First-principles data

RuCo₃La₂ (space group Cm) was studied in r²SCAN, where its ⟨V_Bader⟩(La) equals 20.0 Å³, its ⟨V_Bader⟩(Co) equals 15.4 Å³ and its ⟨V_Bader⟩(Ru) equals 19.9 Å³.
HgGa2Br8 (space group C2/m) was studied in r2SCAN+rVV10, where its ⟨V_Bader⟩(Hg) equals 21.3 Å³, its ⟨V_Bader⟩(Ga) equals 12.6 Å³ and its ⟨V_Bader⟩(Br) equals 37.4 Å³.
Within r²SCAN, Sr2Co2As2N (space group C2/m) is found to have a ⟨V_Bader⟩(Sr) of 18.2 Å³, a ⟨V_Bader⟩(Co) of 13.2 Å³, a ⟨V_Bader⟩(As) of 27.6 Å³ and a ⟨V_Bader⟩(N) of 14.3 Å³.
Within r²SCAN, NiTmGe₂ (space group Cmcm) is found to have a ⟨V_Bader⟩(Tm) of 15.6 Å³, a ⟨V_Bader⟩(Ni) of 14.2 Å³ and a ⟨V_Bader⟩(Ge) of 19.2 Å³.
Within r²SCAN, TaV5C3 (space group C2/m) is found to have a ⟨V_Bader⟩(Ta) of 15.3 Å³, a ⟨V_Bader⟩(V) of 10.9 Å³ and a ⟨V_Bader⟩(C) of 11.5 Å³.
C₅H₁₁GdO₈ (space group P2₁/m) was studied in r2SCAN+rVV10, where its ⟨V_Bader⟩(Gd) equals 14.0 Å³, its ⟨V_Bader⟩(H) equals 4.5 Å³, its ⟨V_Bader⟩(C) equals 7.5 Å³ and its ⟨V_Bader⟩(O) equals 16.3 Å³.
Ca3Pt2Ga3 (space group Cmcm) was studied in r²SCAN, where its ⟨V_Bader⟩(Ca) equals 14.4 Å³, its ⟨V_Bader⟩(Pt) equals 30.1 Å³ and its ⟨V_Bader⟩(Ga) equals 23.3 Å³.
Within r²SCAN, Pd₄Ca₂GeSi₃ (space group P4̄m2) is found to have a ⟨V_Bader⟩(Ca) of 13.3 Å³, a ⟨V_Bader⟩(Pd) of 21.3 Å³, a ⟨V_Bader⟩(Ge) of 17.4 Å³ and a ⟨V_Bader⟩(Si) of 16.2 Å³.
Within r2SCAN+rVV10, ReH₂Cl₆ (space group C2/c) is found to have a ⟨V_Bader⟩(Re) of 13.5 Å³, a ⟨V_Bader⟩(H) of 4.0 Å³ and a ⟨V_Bader⟩(Cl) of 29.2 Å³.
As2P (space group Cm) was studied in r2SCAN+rVV10, where its ⟨V_Bader⟩(As) equals 22.9 Å³ and its ⟨V_Bader⟩(P) equals 23.1 Å³.
Within r²SCAN, Hf₃N (space group R3̄c) is found to have a ⟨V_Bader⟩(Hf) of 19.2 Å³ and a ⟨V_Bader⟩(N) of 11.6 Å³.
Ca₅Ge₃O (space group I4/mcm) was studied in r²SCAN, where its ⟨V_Bader⟩(Ca) equals 15.2 Å³, its ⟨V_Bader⟩(Ge) equals 42.3 Å³ and its ⟨V_Bader⟩(O) equals 17.0 Å³.
Mg8Ir2Au (space group C2/m) was studied in r²SCAN, where its ⟨V_Bader⟩(Mg) equals 6.7 Å³, its ⟨V_Bader⟩(Ir) equals 49.2 Å³ and its ⟨V_Bader⟩(Au) equals 46.7 Å³.
Within r2SCAN+rVV10, Bi₁₂Ni₄Ca (space group Im3̄) is found to have a ⟨V_Bader⟩(Ca) of 16.1 Å³, a ⟨V_Bader⟩(Ni) of 14.8 Å³ and a ⟨V_Bader⟩(Bi) of 30.7 Å³.
Within r²SCAN, Cu₄Ni₂Sr₃P₆ (space group Immm) is found to have a ⟨V_Bader⟩(Sr) of 17.3 Å³, a ⟨V_Bader⟩(Ni) of 12.6 Å³, a ⟨V_Bader⟩(Cu) of 12.6 Å³ and a ⟨V_Bader⟩(P) of 20.6 Å³.
CuMgY (space group P6̄2m) was studied in r²SCAN, where its ⟨V_Bader⟩(Y) equals 18.4 Å³, its ⟨V_Bader⟩(Mg) equals 9.2 Å³ and its ⟨V_Bader⟩(Cu) equals 36.4 Å³.